Calculated properties

At the PBEsol level, Ru3Si (Fm-3m) shows a unit cell volume of 212.1 Å³, a number of formula units Z of 4 and a volume per atom of 13.25 Å³. At the PET-OMat-S (machine-learned potential) level, B11 TiAg (P4/nmm) shows a unit cell volume (Z = 2) of 69.93 Å³ and a volume per atom of 17.48 Å³. According to BEEF-vdW, LaRuCoAs$_2$ (I-4m2) has a unit cell volume of 187.5 Å³ and a number of atoms in the cell of 10. At the r2SCAN level, Li$_2$CoNi$_6$Ga$_3$ (I4/mmm) shows a unit cell volume of 270.7 Å³ and a number of formula units Z of 2. According to MACE-MPA-0+D3(BJ) (machine-learned potential), Sc2InAlO6 (R3) has a unit cell volume (hexagonal axes) of 669.0 Å³ and a number of formula units Z of 6. At the r2SCAN+rVV10 level, LiSbF$_6$ (R-3) shows a unit cell volume (hexagonal axes, Z = 3) of 288.7 Å³. At the PBEsol level, TiSi$_3$C$_4$ (P-43m) shows a unit cell volume of 87.87 Å³ and a number of formula units Z of 1. According to EAM (force field), L10 FeNi (P4/mmm) has a unit cell volume (2 atoms) of 22.67 Å³. At the LDA level, GeSb (P63/mmc) shows a unit cell volume of 93.83 Å³ and a number of atoms in the cell of 4. According to r2SCAN, Mn$_2$Ni$_9$Ge (P4/mmm) has a unit cell volume of 133.7 Å³, a number of atoms in the cell of 12 and a volume per atom of 11.14 Å³. According to r2SCAN, Sc$_6$Ge (Amm2) has a unit cell volume (Z = 2) of 329.6 Å³ and a volume per atom of 23.54 Å³. According to r2SCAN+U, K$_2$MnCrO$_4$ (I-4) has a unit cell volume (Z = 2) of 253.6 Å³ and a volume per atom of 15.85 Å³.